Compound & Symmetry & Theory & Result \\
\hline
La$_2$VIr$_3$P$_4$ & P$\bar{4}$m2, tetragonal & r²SCAN & orbital-resolved DOS at E$_F$ for La 5d (eV⁻¹ per La atom) 0.38; orbital-resolved DOS at E$_F$ for La 4f (eV⁻¹ per La atom) 0.070; orbital-resolved DOS at E$_F$ for V 3d (eV⁻¹ per V atom) 0.85; orbital-resolved DOS at E$_F$ for Ir 5d (eV⁻¹ per Ir atom) 0.28; orbital-resolved DOS at E$_F$ for P 3p (eV⁻¹ per P atom) 0.17 \\
Ti$_2$CTe & P6$_3$/mmc, hexagonal & r²SCAN & orbital-resolved DOS at E$_F$ for Ti 3d (eV⁻¹ per Ti atom) 0.56; orbital-resolved DOS at E$_F$ for C 2p (eV⁻¹ per C atom) 0.034; orbital-resolved DOS at E$_F$ for Te 5s (eV⁻¹ per Te atom) 0.007; orbital-resolved DOS at E$_F$ for Te 5p (eV⁻¹ per Te atom) 0.072 \\
Sc$_2$MgC & R$\bar{3}$m, rhombohedral & r²SCAN & orbital-resolved DOS at E$_F$ for Sc 3d (eV⁻¹ per Sc atom) 0.47; orbital-resolved DOS at E$_F$ for C 2p (eV⁻¹ per C atom) 0.041 \\
Ni2ZrGa & P63/mmc & r²SCAN & orbital-resolved DOS at E$_F$ for Ni 3d (eV⁻¹ per Ni atom) 0.40; orbital-resolved DOS at E$_F$ for Zr 4d (eV⁻¹ per Zr atom) 0.80; orbital-resolved DOS at E$_F$ for Ga 4s (eV⁻¹ per Ga atom) 0.022; orbital-resolved DOS at E$_F$ for Ga 4p (eV⁻¹ per Ga atom) 0.59 \\